First-principles data

Compound	Space group	Case	Method	Remark	Result
CsKPuCl6	P-31c	-	r2SCAN+rVV10	-	NV (300 K) 4.6e+20 per cm³; energy separation to the next valence band of the same spin 0.00 eV; depth of the opposite-spin valence-band top below the VBM 0.75 eV
Sc3In3ZrSe8	R-3m	In on Sc's site, in the growth that favours it most	r2SCAN+rVV10 with HSE06 band edges	-	defect formation energy of the 0 charge state for EF at the valence band edge 0.68 eV; defect formation energy of the -1 charge state for EF at the valence band edge 0.68 eV; defect formation energy of the -2 charge state for EF at the valence band edge 0.88 eV
Y4N2S3	Pnnm	Y vacancy, site 4g at 0.28 0.16 0	r2SCAN with HSE06 band edges	-	ZPL (e⁻ capture at q = 0) 1.11 eV; reorganisation energy λ for electron capture by a centre of charge 0 0.71 eV; avg. phonon energy (e⁻ capture at q = 0) 47 meV; lower bound on the electron–phonon coupling strength (Huang–Rhys S) for electron capture at defect charge 0 15.0; classical barrier height Eb for radiationless electron capture at defect charge 0 0.06 eV
Cu2HfSe3	C2/m, #12	Hf_i, in the growth regime where the defect forms most readily	r2SCAN with HSE06 band edges	-	defect formation energy of the +4 charge state for EF at the valence band edge 1.06 eV; defect formation energy of the +3 charge state for EF at the valence band edge 1.78 eV
Na2TaBiO6	R3, #146	Pb_Na (site 2 of 2), 1/8 substitution	BLYP	-	energy of substitution 0.97 eV
Ag2HgGeS2TeSe	P1, #1	-	r2SCAN	-	wavenumber of the lowest-lying optical phonon at the Brillouin zone centre (negative if imaginary) 20.44 cm^-1
SrCu4TiO(PO4)4	P4212	-	r2SCAN and HSE06	-	highest LO frequency of the IR-active modes 1196 cm^-1
Sr3Ac2UP6	C2/m, #12	-	r2SCAN+rVV10	-	E_form -1.40 eV atom⁻¹
silver nitrate	R3c, #161	Co_Ag, chemical potential limit: equilibrium with host decomposition phases	r2SCAN with HSE06 band edges	further charges may be stable	energy of defect formation with the Fermi level at the gap centre 2.47 eV
Ca2MnCu3Ge4	P-4m2	-	r2SCAN	-	d ln μ/d ln V of the magnetic moment μ 0.60; bulk modulus of elasticity 81.7 GPa
Li2ThAs2	P-3m1	-	r2SCAN	without LO-TO splitting	highest optical phonon frequency at Γ 349 cm^-1
HfZrO4	Pc	Sr on Hf's site next to interstitial H, an ordered alloy	HSE06	shallow levels aren't counted	most negative stable charge state -3 e
SrPd3Ga9	C2/m, #12	-	r2SCAN	-	width of the hyperbolic region 0.00 eV; average interband dielectric loss factor ε″ over the 800–2500 nm band 65
interstitial chlorine segregated at the ScSi(010)/Si(001) interface	-	incorporated dose: 1.69x10^14 at/cm2	HSE06	another sort of site lies lower; the Fermi level reaches a band edge; a lone dopant may differ; an idealized interface; the same calculation in r2SCAN failed its lab check	electron Schottky barrier height shift, doped minus undoped 0.01 eV
NiPd3O6	Cmmm, #65	-	r2SCAN+U	-	elastic stiffness C44 24.0 GPa; elastic stiffness C55 64.2 GPa; elastic stiffness C66 78.9 GPa
ordered GeSe0.5Te0.5	R3m, #160	-	LDA+SOC	doubtful: the gap is so narrow that the bands may be crossed or inverted	computed energy gap 0.05 eV